DFT results

We ran HSE06 on Hg₂Zn₂SeS₃ (space group P1) (constrained to the Zn₂Cd₂SeS₃ lattice) and found that its lowest zone-center optical phonon frequency (negative if imaginary) is 26.96 cm^-1.